| Crystal | Symmetry | Method | Bare plasma frequency ωpl [eV] | RMS Fermi velocity [×10⁵ m/s] | λ × ρ0 [×10⁻¹⁶ Ω m²] | ωp,min [eV] | Plasma frequency along the direction where it is highest [eV] | Product of resistivity and electron mean free path along the most favourable axis [×10⁻¹⁶ Ω m²] |
|---|---|---|---|---|---|---|---|---|
| Hf4AlC3 | No. 194 | r2SCAN | 3.37 | 6.25 | 27.2 | 1.90 | 3.90 | 20.5 |
| ZrZnGa | Pnma | r2SCAN | 3.49 | 5.02 | 21.1 | 2.60 | 4.59 | 13.2 |
| CaCo4Si6 | I-42m | r2SCAN | 2.71 | 3.53 | 26.4 | 1.72 | 3.09 | 21.0 |
| Sc2IrCu | No. 123 | r2SCAN | 5.07 | 5.91 | 11.7 | 4.60 | 5.91 | 9.17 |